Calculated properties

BiBr11 [P-1] by r2SCAN+rVV10 -> E_exf (unrelaxed layer) 9.9 meV/Å², bulk interlayer spacing 3.98 angstrom, nearest atom-pair distance across the interlayer gap 3.55 angstrom
C12H12NaO12Y [C222_1] by r2SCAN+rVV10 -> E_exf (unrelaxed layer) 245.1 meV/Å², bulk interlayer spacing 15.15 angstrom, nearest atom-pair distance across the interlayer gap 1.59 angstrom
KHg2RuBr8 [P-1] by r2SCAN+rVV10 -> E_exf (unrelaxed layer) 18.6 meV/Å², bulk interlayer spacing 5.93 angstrom, nearest atom-pair distance across the interlayer gap 3.10 angstrom